First-principles data

Within DFT-r2SCAN, AgMg5O6 (C2/m, No. 12) is found to have an elastic stiffness constant C11 of 270 GPa, an elastic stiffness constant C12 of 92.0 GPa, an elastic stiffness constant C13 of 84.4 GPa, an elastic stiffness constant C22 of 340 GPa, an elastic stiffness constant C23 of 80.0 GPa and an elastic stiffness constant C33 of 312 GPa.
Within DFT-r2SCAN, AgZn3 (Pmm2, No. 25) is found to have an elastic stiffness constant C11 of 153 GPa, an elastic stiffness constant C12 of 71.3 GPa, an elastic stiffness constant C13 of 69.4 GPa, an elastic stiffness constant C22 of 182 GPa, an elastic stiffness constant C23 of 76.6 GPa and an elastic stiffness constant C33 of 147 GPa.
Within DFT-r2SCAN, plutonium(III) orthophosphate (P2_1/c, No. 14) is found to have an elastic stiffness constant C46 of -10.4 GPa.
Ba3In3Al (C2/m, No. 12) was studied in DFT-r2SCAN, where its elastic stiffness constant C11 equals 39.8 GPa, its elastic stiffness constant C12 equals 21.2 GPa, its elastic stiffness constant C13 equals 13.9 GPa, its elastic stiffness constant C22 equals 39.4 GPa, its elastic stiffness constant C23 equals 17.1 GPa and its elastic stiffness constant C33 equals 59.4 GPa.
Mg7Zn3 (C2/m) was studied in DFT-r2SCAN, where its elastic stiffness constant C46 equals 0.5 GPa.
Within DFT-r2SCAN, Ti3Pd5 (P4/mmm, No. 123) is found to have an elastic stiffness constant C11 of 210 GPa, an elastic stiffness constant C12 of 184 GPa, an elastic stiffness constant C13 of 133 GPa, an elastic stiffness constant C33 of 274 GPa, an elastic stiffness constant C44 of 59.9 GPa and an elastic stiffness constant C66 of 97.7 GPa.
Ca7Tl3N2 (Cmmm) was studied in DFT-r2SCAN, where its elastic stiffness constant C11 equals 84.9 GPa, its elastic stiffness constant C12 equals 26.5 GPa, its elastic stiffness constant C13 equals 32.6 GPa, its elastic stiffness constant C22 equals 67.7 GPa, its elastic stiffness constant C23 equals 35.6 GPa and its elastic stiffness constant C33 equals 86.6 GPa.
Within DFT-r2SCAN, Mn2Ni (I4_1/amd, No. 141) is found to have an elastic stiffness constant C11 of 165 GPa, an elastic stiffness constant C12 of 114 GPa, an elastic stiffness constant C13 of 88.1 GPa, an elastic stiffness constant C33 of 177 GPa, an elastic stiffness constant C44 of 107 GPa and an elastic stiffness constant C66 of 118 GPa.
Rb2NaScSb2 (Ibam, No. 72) was studied in r2SCAN+rVV10, where its elastic stiffness constant C11 equals 39.8 GPa, its elastic stiffness constant C12 equals 14.9 GPa, its elastic stiffness constant C13 equals 7.5 GPa, its elastic stiffness constant C22 equals 33.9 GPa, its elastic stiffness constant C23 equals 14.7 GPa and its elastic stiffness constant C33 equals 47.1 GPa.
Within r2SCAN+rVV10, Na2PbI4 (Cmmm) is found to have an elastic stiffness constant C44 of 7.0 GPa, an elastic stiffness constant C55 of 10.5 GPa and an elastic stiffness constant C66 of 6.6 GPa.
C14H18BrClN2 (P-1, No. 2) was studied in r2SCAN+rVV10, where its elastic stiffness constant C44 equals 5.6 GPa, its elastic stiffness constant C55 equals 5.1 GPa, its elastic stiffness constant C66 equals 7.9 GPa, its elastic stiffness constant C14 equals -1.6 GPa, its elastic stiffness constant C15 equals -2.3 GPa and its elastic stiffness constant C16 equals 2.8 GPa.
Within r2SCAN+rVV10, C4H4BrKN2O3 (P2_1/c, No. 14) is found to have an elastic stiffness constant C44 of 5.1 GPa, an elastic stiffness constant C55 of 9.3 GPa, an elastic stiffness constant C66 of 7.4 GPa, an elastic stiffness constant C15 of 8.1 GPa, an elastic stiffness constant C25 of 1.8 GPa and an elastic stiffness constant C35 of 1.3 GPa.
potassium Kurrol's salt (KPO3) was studied in DFT-r2SCAN, where its elastic stiffness constant C11 equals 33.1 GPa, its elastic stiffness constant C12 equals 18.8 GPa, its elastic stiffness constant C13 equals 23.4 GPa, its elastic stiffness constant C22 equals 81.4 GPa, its elastic stiffness constant C23 equals 14.2 GPa and its elastic stiffness constant C33 equals 49.9 GPa.
CaGaTeO6 (P-31c) was studied in DFT-r2SCAN, where its elastic stiffness constant C11 equals 225 GPa, its elastic stiffness constant C12 equals 116 GPa, its elastic stiffness constant C13 equals 68.4 GPa, its elastic stiffness constant C33 equals 107 GPa, its elastic stiffness constant C44 equals 32.3 GPa and its elastic stiffness constant C15 equals 6.9 GPa.
Within DFT-r2SCAN, Sc2Zn3Ga (Pmm2, No. 25) is found to have an elastic stiffness constant C44 of 78.2 GPa, an elastic stiffness constant C55 of 63.4 GPa and an elastic stiffness constant C66 of 64.3 GPa.
Ni3Cu7 (C2/m, No. 12) was studied in DFT-r2SCAN, where its elastic stiffness constant C11 equals 297 GPa, its elastic stiffness constant C12 equals 156 GPa, its elastic stiffness constant C13 equals 98.4 GPa, its elastic stiffness constant C22 equals 230 GPa, its elastic stiffness constant C23 equals 163 GPa and its elastic stiffness constant C33 equals 288 GPa.